DFT-r2SCAN gives TiTaN3 in R3c a unit cell volume (hexagonal axes) of 330.3 Å³ and a number of atoms in the cell of 30.